{"formula": "Co2Pt2PdNi", "sg": "P4mm", "xc": "PET-OMat-S (machine-learned potential)", "unit-cell volume [Å³]": 80.09, "number of formula units Z": 1}
{"formula": "BaPdAg2In4", "sg": "R-3m", "xc": "r²SCAN", "unit cell volume (hexagonal axes) [Å³]": 591.8, "number of atoms in the cell": 24, "volume per atom [Å³]": 24.66}
{"formula": "Cu2Al3", "sg": "R-3m", "xc": "EAM (force field)", "unit cell volume (hexagonal axes, Z = 3) [Å³]": 201.7}
{"formula": "C54 TiSi2", "sg": "Fddd", "xc": "revPBE+D3", "unit cell volume [Å³]": 316.8, "number of formula units Z": 8}
{"formula": "Ge2Nb4O11S", "sg": "Pc", "xc": "r2SCANh", "cell volume V [Å³]": 482.4, "number of formula units Z": 2}
{"formula": "zinc blende MgSe", "xc": "MACE-MPA-0 (machine-learned potential)", "unit cell volume [Å³]": 216.7, "number of formula units Z": 4, "volume per atom [Å³]": 27.09}
{"formula": "AlBiO3", "sg": "C2/m", "xc": "SevenNet-0 (machine-learned potential)", "volume of the conventional unit cell [Å³]": 249.4, "number of atoms in the cell": 20}
{"formula": "beta-AgAlO2", "xc": "r²SCAN", "unit cell volume [Å³]": 203.7, "number of formula units Z": 4}